1. Nb3In [P4/mmm, #123]: optB88-vdW unit cell volume (Z = 1) 76.31 Å³, volume per atom 19.08 Å³
2. half-Heusler TiNiSi: PBE volume of the conventional unit cell 173.5 Å³, number of formula units Z 4
3. ZrPdAuAl [Imm2, #44]: PBEsol volume of the unit cell 135.8 Å³, number of formula units Z 2
4. PdSnSb2 [Cmmm, #65]: HSE06 cell volume (8 atoms) 195.0 Å³, volume per atom 24.38 Å³
5. LiOH·H2O [Ama2, #40]: r2SCAN+rVV10 cell volume 175.9 Å³, number of formula units Z 4, volume per atom 7.330 Å³
6. Ba6Hf4O13 [P4/mmm]: r²SCAN cell volume (23 atoms) 388.2 Å³
7. Ba7Al3O2 [Cmmm, #65]: r²SCAN volume of the unit cell 781.5 Å³, number of formula units Z 2
8. Ti5Si2Sb [I4/mcm]: r²SCAN unit cell volume 526.4 Å³, number of formula units Z 4, volume per atom 16.45 Å³
9. antiperovskite tetracobalt nitride: PBEsol cell volume V 49.42 Å³, number of atoms in the cell 5
10. InGa3P2Sb2 [I-4m2, #119]: r²SCAN unit cell volume (32 atoms) 827.9 Å³, volume per atom 25.87 Å³
11. MgTi3Ir4 [R-3m, #166]: HSE06 unit cell volume (hexagonal axes, Z = 3) 355.6 Å³, volume per atom 14.82 Å³
12. GdAlO2 [P4/mmm, #123]: r²SCAN cell volume V (20 atoms) 250.6 Å³
13. Al2Sn2O7 [C2/m, #12]: r²SCAN cell volume V 281.6 Å³, number of formula units Z 2
14. CuMgZn8S9Cl [Pmc21, #26]: r2SCAN+rVV10 unit cell volume 788.4 Å³, number of formula units Z 2, volume per atom 19.71 Å³
15. Ba6IrIn2 [P21/c, #14]: r²SCAN volume of the conventional unit cell (Z = 2) 843.5 Å³
16. C8H6N2S6 [P21/c]: PET-OMat-S+D3(BJ) (machine-learned potential) (remark: doubtful: it relaxed to a cell whose proportions differ from the given one's by over 8%) cell volume V 570.1 Å³, number of formula units Z 2, volume per atom 12.96 Å³
17. vanadium [Im-3m, #229]: r²SCAN cell volume V (2 atoms) 26.61 Å³
18. Cs2HfO3 [Cmcm, #63]: HSE06 volume of the conventional unit cell 521.3 Å³, number of formula units Z 4
19. Al2Ag3In3 [P-6m2, #187]: BLYP (remark: doubtful: it relaxed to a cell whose proportions differ from the given one's by over 8%) conventional cell volume 194.1 Å³, number of formula units Z 1, volume per atom 24.27 Å³
20. Cu3Au-type Cu3Pt: PBEsol unit cell volume 49.33 Å³, number of formula units Z 1, volume per atom 12.33 Å³
21. MnFe4Co4Ni [P4mm, #99]: PBEsol unit-cell volume (10 atoms) 105.3 Å³, volume per atom 10.53 Å³
22. InGa2ScN4 [P-42m, #111]: GFN1-xTB (tight binding) conventional cell volume 95.26 Å³, number of formula units Z 1
23. CuSCN [Pbca]: optB88-vdW unit cell volume 526.4 Å³, number of formula units Z 8
24. In3GaSe3S [Pm, #6]: PET-OMat-S+D3(BJ) (machine-learned potential) unit-cell volume 218.4 Å³, number of formula units Z 1
25. KGaV2O7 [P21/c, #14]: r2SCAN+U unit-cell volume (44 atoms) 657.4 Å³
26. cubic ZrO2 [Fm-3m]: r2SCAN+rVV10 cell volume (12 atoms) 131.0 Å³
27. LiPtAl2 [Fm-3m, #225]: r²SCAN cell volume 221.1 Å³, number of formula units Z 4
28. Ni10SnSb [C2/m, #12]: HISS unit-cell volume 278.2 Å³, number of atoms in the cell 24
29. Mn3Zn11 [Immm, #71]: PBEsol unit cell volume 390.3 Å³, number of formula units Z 2
30. M'-type yttrium tantalate: r²SCAN conventional cell volume 147.2 Å³, number of formula units Z 2
31. thoreaulite (Ta2SnO6): PBEsol cell volume V (36 atoms) 464.1 Å³
32. W2Co6AlCu3 [I4mm]: HSE06 (remark: doubtful: the cell isn't fully relaxed) volume of the conventional unit cell 305.1 Å³, number of formula units Z 2